First-principles data

Task: estimate the EAM (force field) result for CoAg3 (space group Pm-3m) (remark: not the ground state).
Answer: volume of the conventional unit cell (4 atoms) 62.52 Å³ and volume per atom 15.63 Å³

Q: What does r2SCAN give for Sr6Se2TeS3 (space group Cm)?
A: The cell volume (Z = 2) is 726.6 Å³ and the volume per atom is 30.27 Å³.

Q: What does r2SCAN give for LiBa3Zn4ScSi4TeO20 (space group C2)?
A: The volume of the conventional unit cell (68 atoms) is 910.5 Å³ and the volume per atom is 13.39 Å³.

Task: estimate the r2SCAN+rVV10 result for Cs2PbC14Bi6 (space group Pm).
Answer: unit cell volume (Z = 1) 534.3 Å³

Task: estimate the PBE result for Na2Au (space group I4/mcm).
Answer: volume of the conventional unit cell 309.7 Å³, number of atoms in the cell 12 and volume per atom 25.81 Å³

Q: What does BEEF-vdW give for Y5Sn3 (space group P63/mcm)?
A: The cell volume V is 459.8 Å³ and the number of formula units Z is 2.

Task: estimate the PBE result for ZnHfSi2O7 (space group C2).
Answer: volume of the unit cell (Z = 2) 260.3 Å³ and volume per atom 11.83 Å³

Q: What does r2SCAN give for Gd3CoNi (space group C2/m)?
A: The volume of the conventional unit cell (20 atoms) is 465.6 Å³.

Task: estimate the r2SCAN+D3 result for EuO (space group Fm-3m).
Answer: unit cell volume (Z = 4) 127.0 Å³

Task: estimate the r2SCAN result for defect chalcopyrite CdAl2Te4 (space group I-4).
Answer: cell volume (14 atoms) 462.8 Å³

Task: estimate the r2SCAN result for Mn3Sc3Se8 (space group R-3m).
Answer: unit-cell volume (hexagonal axes) 1008 Å³ and number of formula units Z 3

Q: What does PBE give for B2 TiRu (space group Pm-3m)?
A: The unit cell volume (Z = 1) is 29.26 Å³.

Task: estimate the PBEsol result for In3Al2N2P3 (space group R3m).
Answer: unit-cell volume (hexagonal axes, 30 atoms) 574.0 Å³ and volume per atom 19.13 Å³

Q: What does r2SCAN give for α-Ta2C (space group P-3m1)?
A: The volume of the unit cell (Z = 1) is 41.40 Å³.

Task: estimate the r2SCAN result for Mo2C (space group P63/mmc).
Answer: unit-cell volume 78.84 Å³, number of formula units Z 2 and volume per atom 13.14 Å³

Q: What does EAM (force field) give for TaNiCoCu3 (space group R3m)?
A: The unit-cell volume (hexagonal axes, Z = 3) is 224.8 Å³.

Q: What does rev-vdW-DF2 give for SrCaN (space group R3m)?
A: The volume of the unit cell (hexagonal axes, 9 atoms) is 233.5 Å³.

Q: What does r2SCAN+rVV10 give for PtGa2I4Cl4 (space group C2/m)?
A: The conventional cell volume is 720.1 Å³, the number of formula units Z is 2 and the volume per atom is 32.73 Å³.

Q: What does r2SCAN give for Nd2O2(CN2) (space group P-3m1)?
A: The conventional cell volume (7 atoms) is 109.8 Å³ and the volume per atom is 15.69 Å³.

Q: What does r2SCAN give for KCuTiSe2S (space group P21/m)?
A: The conventional cell volume is 266.3 Å³ and the number of formula units Z is 2.

Task: estimate the PBE result for AuNi2Sn (space group Fm-3m).
Answer: volume of the conventional unit cell (Z = 4) 238.3 Å³

Task: estimate the PBEsol result for HfZrN2 (space group P4/nmm).
Answer: conventional cell volume 92.81 Å³ and number of formula units Z 2

Task: estimate the HSE06 result for RbCuMgSe2 (space group I-4m2).
Answer: volume of the unit cell 253.3 Å³ and number of atoms in the cell 10

Q: What does r2SCAN+rVV10 give for SrAgAuSnS4 (space group I-4)?
A: The volume of the conventional unit cell (Z = 2) is 371.8 Å³.